Formula & Symmetry & Functional & Result \\
\hline
YMnGe & P4/nmm & r²SCAN & L* value 75; CIELAB a* (+ red, − green) 3; yellowness (b*) 4; C* 5 \\
Ti$_{2}$TaRu & P4/mmm & r²SCAN & minimum Ti–Ru interatomic distance 2.65 angstrom; minimum Ti–Ta interatomic distance 2.86 angstrom \\
LaCuNb$_{2}$O$_{7}$Cl & P4/mmm & r2SCAN shifted to the HSE06 gap & ordinary refractive index at 589 nm 2.33; refractive index n in the crystallographic c direction at λ = 589 nm 2.29 \\
Ti$_{2}$MoIr & P4/mmm & r²SCAN & unscreened plasma energy of the conduction electrons 5.42 eV; minimum unscreened plasma energy over polarizations 5.06 eV; lowest volume plasmon energy E$_{p}$ 11.60 eV; plasmonic quality factor −ε$_{1}$/ε$_{2}$ at 633 nm 0.00; opaque-surface solar absorptance α$_{sol}$ 39 %; visible light transmittance of a 10 nm film 14 % \\